Calculated properties

Compound  Symmetry  System  Method  Remark  Result
LiCd2GaSe4  I-4  -  r²SCAN+rVV10  -  elastic modulus c16 -0.8 GPa
triclinic As₂Co₂O₈Sr  P1̄  neutral vacancy on the O sublattice (V_{O}), at the O-rich extreme  r²SCAN+U  -  formation enthalpy 2.46 eV
C8H21O4PS  P-1  -  r²SCAN+rVV10  -  ΔE_hull 115 meV per atom; E_coh 4.10 eV atom⁻¹; density ρ 1.40 g/cm^3
2H-NbSe₂  -  -  rVV10  without LO-TO splitting  ω_max(Γ) 281 cm⁻¹
ZnInGaO4  R3m  P on In's site, in the growth that favours it most  r²SCAN with HSE06 band edges  further charges may be stable  ΔE_f(q = +2) with the Fermi energy at the VBM -1.93 eV; ΔE_f(q = +1) with the Fermi energy at the VBM 0.97 eV; ΔE_f(q = 0) with the Fermi energy at the VBM 3.95 eV
monoclinic CsCuFe₂Se₄  P2  -  r2SCAN  -  net magnetic moment μ 0.00 μ_B/atom
trigonal ordered CdS₀.₅Se₀.₂₅Te₀.₂₅  P3m1  -  r2SCAN  without LO-TO splitting  ω_max(Γ) 287 cm⁻¹
orthorhombic AlS₃Y  Pnma  -  r2SCAN  -  calculated direct band gap 2.95 eV